First-principles data

r²SCAN+rVV10 with HSE06 band edges gives N on Se's site in rock-salt BaSe (Fm-3m) (in the growth that favours it most) a formation energy with Fermi level at valence band top (charge +2) of 0.51 eV, a formation energy with Fermi level at valence band top (charge 0) of 1.81 eV and a formation energy with Fermi level at valence band top (charge -1) of 3.55 eV.

GAM gives PtPd2NiGe2 (P-4m2) an energy of formation of -0.47 eV per atom.

DFT-r2SCAN predicts that orthorhombic CoMn3 (Cmcm) has an energy of formation of -0.11 eV per atom.

DFT-r2SCAN gives cubic GeRh7 (Fm-3m) a mean Bader charge (Rh) of -0.07 e and a mean Bader charge (Ge) of 0.51 e.

r²SCAN with HSE06 band edges gives Cl on O's site in delafossite CuAlO2 (R-3m) (in the growth that favours it most) a formation energy with Fermi level at valence band top (charge +1) of 2.94 eV and a formation energy with Fermi level at valence band top (charge 0) of 6.30 eV.

r²SCAN with spin–orbit coupling predicts that valence-band holes in beta-HNaO4S (remark: The holes are so heavy that they may hop rather than move in bands, which the calculation assumes) has a Seebeck coefficient at 300 K (doping 1e+18 per cm³) of 807 μV/K, a Seebeck coefficient at 300 K (doping 1e+19 per cm³) of 609 μV/K, a Seebeck coefficient at 300 K (doping 1e+20 per cm³) of 410 μV/K and a Seebeck coefficient at 300 K (doping 1e+21 per cm³) of 207 μV/K.

DFT-r2SCAN gives Mo3Hf on amorphous SiO2 (remark: a learned potential made the glass) an effective work function of 3.93 eV, a work function of the parted electrode of 3.70 eV and a unrelaxed work of separation of 2.31 J/m².

DFT-HSE06 predicts that a Br-on-Se substitution in orthorhombic Se2Si (Ibam) has a transition level above valence band (+1/0) of 1.60 eV, a transition level below conduction band (+1/0) of 1.10 eV, a transition level above valence band (0/-1) of 2.04 eV and a transition level below conduction band (0/-1) of 0.66 eV.

DFT-HSE06 predicts that CaMnTi(PO4)3 (Cc) has a calculated band gap of 2.56 eV.

r²SCAN+U predicts that monoclinic CsF8Np2 (C2/m) has a states at the Fermi level per eV per atom of its element (Np 6d) of 0.036, a states at the Fermi level per eV per atom of its element (Np 5f) of 3.96 and a states at the Fermi level per eV per atom of its element (F 2p) of 0.050.

r²SCAN+rVV10 predicts that monoclinic Cs3S6Sr2U (C2/m) has a net moment of 0.08 μB per atom.

DFT-r2SCAN gives tetragonal B2GaRu2 (I4/mmm) a colour CIELAB (L*) of 72, a colour CIELAB (a*) of -5, a colour CIELAB (b*) of -2 and a colour CIELAB (C*) of 6.

r²SCAN+rVV10 shifted to the HSE06 gap gives triclinic C12H7F4I2NO (P-1) an onset of direct absorption at 1 per μm of 4.07 eV, a calculated onset above band gap of 0.03 eV, an onset of direct absorption at 10 per μm of 4.12 eV, a direct absorption at 589 nm of 0.00 per μm and an efficiency of an ideal solar cell 0.5 μm thick by direct absorption of 0.0 %.

DFT-r2SCAN gives hexagonal NaZn5 (P6/mmm) an electrons per atom (filled shells, Zn 3d) of 10 and a band centre from the Fermi level (filled shells, Zn 3d) of -7.80 eV.

r²SCANh predicts that orthorhombic O6PoTi2 (Pbcn) has a volume of 11.3 Å³ per atom.

DFT-PBEsol gives hexagonal Pd2Sc3SiZn3 (P-62m) a volume of 16.6 Å³ per atom.

DFT-r2SCAN gives Wadsley–Roth Nb12O33W a highest phonon frequency of 1032 cm-1, a mean phonon frequency of 372 cm-1, a Debye temperature of the mean phonon frequency of 713 K, a widest phonon gap of 17 cm-1, a zero point energy of 69.1 meV/atom and an isochoric specific heat at 298 K of 0.474 J/(g K).

DFT-r2SCAN predicts that Hf3Ni4Si2 (P-62m) has a colour CIELAB (L*) of 80, a colour CIELAB (a*) of -6, a colour CIELAB (b*) of 6 and a colour CIELAB (C*) of 9.

DFT-r2SCAN predicts that Te_N at the Pd(001)/GaN(0001) interface (1.42×10¹⁴ per cm²) (remark: an idealized interface; this method failed its lab check on Si and Ge) has an energy relative to the main interface site (in place of N, in the interior of GaN) of 3.40 eV, an energy relative to the main interface site (in place of N, in the sixth atomic layer of GaN) of 2.80 eV, an energy relative to the main interface site (in place of N, in the fourth atomic layer of GaN) of 2.25 eV and an energy relative to the main interface site (in place of N, in the second atomic layer of GaN) of 0.00 eV.

r²SCAN+rVV10 predicts that the cubic CoGaGeRu (110) surface (F-43m) (8.3 Å film) has a density of states within about 0.2 eV of the Fermi level of 0.497 states/eV per atom.

DFT-HSE06 gives KLa5C2Cl10 (P21/c) a calculated least direct gap of 2.85 eV and a calculated band gap with spin-orbit coupling of 2.84 eV.

DFT-r2SCAN predicts that hexagonal RuY2 (P-62m) has a sunlight absorbed by an opaque piece of 42 %, a daylight through a 10 nm film of 17 %, a width of hyperbolic range of 0.00 eV and a mean interband ε2 from 800 to 2500 nm of 43.

DFT-r2SCAN gives monoclinic GaHfZn (C2/m) a colour CIELAB (L*) of 75, a colour CIELAB (a*) of 0.00, a colour CIELAB (b*) of 0.00 and a colour CIELAB (C*) of 0.00.

r²SCAN+rVV10 predicts that a zirconium silicate (100)/beryllium sulfide (111)B junction has a work of separation of 1.12 J/m², a shortest distance across of 1.55 Å and an interface dipole of -1.71 eV.